DFT results

## InNiGaF6 (P312)
HSE06 hybrid DFT results
formation energy: -2.45 eV per atom

## O substituting for As at the Al(001)/GaAs(001) interface, As-terminated, 1.56·10¹⁴ at./cm²
r2SCAN meta-GGA results
remark: a nearly equal site gives another shift; an idealized interface; this method failed its lab check on Si and Ge
ΦBn: 0.22 eV
p-type SBH: 0.74 eV

## GdCoC (P42/mmc)
r2SCAN meta-GGA results
occupied C 2p band center relative to the Fermi level: -3.12 eV

## Po3Bi2, sheet, two layers, turned 180°, Po over a deeper Po
rev-vdW-DF2 results
interlayer binding energy Eb of the two sheets: 0.372 J/m2

## TiRh₂Pd (P4/mmm)
r2SCAN meta-GGA results
CIELAB lightness: 85
a* (CIELAB colour): 0.00
yellowness (b*): -3
chroma (C*ab): 3

## In₃PAs₂ (P3̄m1)
HSE06 hybrid DFT results
formation energy: -0.07 eV per atom

## ScTiCu4GaAl (P4/mmm)
r2SCAN meta-GGA results
scandium electric field gradient (Vzz): 0.49 ×10²¹ V/m²
η of the EFG at Sc: 0.00
Sc quadrupolar coupling constant CQ (absolute value): 2.60 MHz
highest-frequency Sc NQR line: 0.557 MHz
titanium electric field gradient (Vzz): -1.08 ×10²¹ V/m²
η of the EFG at Ti: 0.00

## YRuSi₂ (Pnma)
r2SCAN meta-GGA results
reflectivity for light of wavelength 450 nm: 41 %
reflectivity for light of wavelength 550 nm: 47 %
reflectivity for light of wavelength 633 nm: 51 %
reflectivity for light of wavelength 650 nm: 51 %

## K₃Nb₃O₆(BO₃)₂ (P31m)
r2SCAN meta-GGA results
elastic constant C11: 294 GPa
elastic constant C12: 112 GPa
elastic constant C13: 66.9 GPa
elastic constant C33: 143 GPa
elastic constant C44: 21.8 GPa
elastic constant C15: -1.3 GPa

## CrTa₃(PO₄)₆ (R3)
HSE06 hybrid DFT results
high-frequency relative permittivity: 2.96
n: 1.72
birefringence magnitude: 0.025
normal-incidence reflectance below the band gap: 0.070
electronic contribution to the polarizability: 44.7 Å³ per formula unit

## Cs₂BaMgI₂Br₄ (I4/mmm)
MACE-MPA-0+D3(BJ) (machine-learned potential) results
lowest zone-centre optic mode frequency (negative when imaginary): -32.42 cm-1

## TbPd₂Ga (Pnma)
r2SCAN meta-GGA results
average partial charge on terbium by Bader partitioning: 1.63 e
average partial charge on palladium by Bader partitioning: -0.88 e
average partial charge on gallium by Bader partitioning: 0.13 e

## NaCuAlF₆ (C2/c)
r²SCAN+U results
magnetic moment on the copper atom: 0.82 Bohr magnetons

## Zr3NiGe3 (C2/m)
r2SCAN meta-GGA results
elastic constant C44: 117 GPa
elastic constant C55: 68.4 GPa
elastic constant C66: 83.1 GPa
elastic constant C15: -5.7 GPa
elastic constant C25: 10.5 GPa
elastic constant C35: 7.0 GPa

## LaMn₂As₂ (I4/mmm)
r2SCAN meta-GGA results
largest local spin moment inside an integration sphere: 3.77 Bohr magnetons

## Al₄C₂SeS (I4̄), sulfur-site fluorine, defect formation energy minimized over growth conditions
r²SCAN with HSE06 band edges results
defect formation enthalpy with the Fermi energy at midgap: 0.89 eV